Simulation summary

tetragonal BaZn9Al2 (I41/amd) by r2SCAN -> volume 17.0 Å³/atom